Computed values

tetragonal Pd<sub>5</sub>Cu<sub>3</sub> (I4mm, tetragonal) by DFT (r2SCAN) => cell volume 219.2 Å³, number of formula units Z 2
FeSi-type rhenium monosilicide by BEEF-vdW => conventional cell volume (Z = 4) 110.2 Å³
monoclinic FePtNi<sub>2</sub> (Pm, monoclinic) by DFT (r2SCAN) => unit-cell volume (Z = 3) 147.1 Å³
cubic WV (Fd-3m, cubic) by PET-MAD-S 1.6 (machine-learned potential) => volume of the conventional unit cell (Z = 8) 237.1 Å³
K12Ir4O17 (Pmm2) by DFT (r2SCAN) => unit-cell volume (Z = 1) 584.4 Å³
rhombohedral Rb<sub>2</sub>K<sub>2</sub>CdP<sub>2</sub> (R-3m, rhombohedral) by PET-OMat-S (machine-learned potential) => unit cell volume (hexagonal axes) 822.9 Å³, number of atoms in the cell 21
orthorhombic KOCN (potassium cyanate) (Pnma, orthorhombic) by DFT (PBEsol) => cell volume V (16 atoms) 313.6 Å³
hexagonal WN (tungsten mononitride) (P6<sub>3</sub>mc, hexagonal) by optB86b-vdW => cell volume V (Z = 2) 47.06 Å³, volume per atom 11.77 Å³
RbTaMoO6 (Cc) by DFT (r2SCAN) => unit cell volume (36 atoms) 570.6 Å³, volume per atom 15.85 Å³
tetragonal CaCuFeGe<sub>2</sub> (I-4m2, tetragonal) by DFT (PBEsol) (remark: not the ground state) => unit cell volume (Z = 2) 168.3 Å³
tetragonal BaAu<sub>2</sub>BP (I4mm, tetragonal) by r2SCAN+D3(BJ)-ATM => unit cell volume (Z = 2) 225.4 Å³
orthorhombic PbCdSn<sub>2</sub>TeSe<sub>3</sub> (Pmmm, orthorhombic) by hybrid DFT (HSE06) => cell volume V 222.8 Å³, number of formula units Z 1, volume per atom 27.85 Å³